- Ge5Si11 [P1], interstitial N: r2SCAN N binding energy (one added atom) -0.89 eV, excess volume of the cell with one added N atom over the pristine cell 6.2 Å³, Δμ_tot of the cell upon incorporation of a single N atom 1 μ_B